Calculated properties

We ran r²SCAN on Ag2BeGeSe4 (space group I-4) (remark: signs depend on the cell's orientation) and found that its ionic Pockels tensor component r41^ion is -1.37 pm/V, its ionic Pockels tensor component r63^ion is -0.62 pm/V, its ionic Pockels tensor component r13^ion is 0.04 pm/V and its ionic Pockels tensor component r51^ion is 0.58 pm/V. When monoclinic CuAlTeS (space group Cc) is calculated with r²SCAN (remark: signs depend on the cell's orientation), the ionic Pockels tensor component r53^ion is 0.40 pm/V, the ionic Pockels tensor component r42^ion is -0.56 pm/V, the ionic Pockels tensor component r51^ion is 0.56 pm/V and the ionic Pockels tensor component r31^ion is -0.20 pm/V. We ran r²SCAN on monoclinic CaTeO3 (space group P21) (remark: signs depend on the cell's orientation) and found that its ionic Pockels tensor component r32^ion is -1.67 pm/V, its ionic Pockels tensor component r22^ion is -1.14 pm/V, its ionic Pockels tensor component r43^ion is -0.91 pm/V, its ionic Pockels tensor component r41^ion is 0.66 pm/V, its ionic Pockels tensor component r61^ion is -0.68 pm/V and its ionic Pockels tensor component r52^ion is 0.25 pm/V. When orthorhombic As2SO6 (space group P21212) is calculated with r2SCAN and r2SCAN+rVV10 (remark: signs depend on the cell's orientation), the ionic Pockels tensor component r41^ion is -3.62 pm/V, the ionic Pockels tensor component r52^ion is -2.58 pm/V and the ionic Pockels tensor component r63^ion is -0.60 pm/V. We ran r²SCAN on tetragonal ZrTiSnO6 (space group P42nm) (remark: signs depend on the cell's orientation) and found that its ionic Pockels tensor component r33^ion is -2.95 pm/V, its ionic Pockels tensor component r13^ion is -2.09 pm/V and its ionic Pockels tensor component r51^ion is -1.63 pm/V. We ran r2SCAN and r2SCAN+rVV10 on cubic In7GaP8 (space group F-43m) (remark: signs depend on the cell's orientation) and found that its ionic Pockels tensor component r41^ion is -0.76 pm/V. When monoclinic As2Te2O9 (space group Cc) is calculated with r²SCAN (remark: signs depend on the cell's orientation), the ionic Pockels tensor component r33^ion is 3.95 pm/V, the ionic Pockels tensor component r31^ion is -1.68 pm/V, the ionic Pockels tensor component r62^ion is -0.85 pm/V, the ionic Pockels tensor component r23^ion is -1.19 pm/V, the ionic Pockels tensor component r53^ion is -0.57 pm/V and the ionic Pockels tensor component r21^ion is -0.39 pm/V.